Simulation summary

Crystal & Symmetry & System & Method & Remark & Formation energy [eV] \\
\hline
Th-Ir-Al compound ThIrAl & No. 189 & neutral v$_{\mathrm{Ir}}$ defect, site 2d at 1/3 2/3 0.5, Ir-rich & r2SCAN & - & 2.7 \\
Zr$_{6}$C$_{3}$O$_{2}$ & No. 12 & neutral v$_{\mathrm{O}}$ defect, 33-atom cell, from the pure elements & HSE06 & doubtful: it includes the strain energy of another functional's geometry & 5.3 \\
mercury indium selenide & No. 227 & neutral v$_{\mathrm{In}}$ defect, In-rich & r²SCAN+rVV10 & - & 4.1 \\
ferroelectric lithium tantalate & - & neutral v$_{\mathrm{O}}$ defect, O-rich & r2SCAN & - & 6.9 \\
Sn$_{4}$Ge$_{4}$SeTe$_{7}$ & No. 1 & neutral Se$_{\mathrm{Ge}}$ defect (site 1 of 4), 32-atom cell, from the pure elements & HSE06 & doubtful: it includes the strain energy of another functional's geometry & 1.3 \\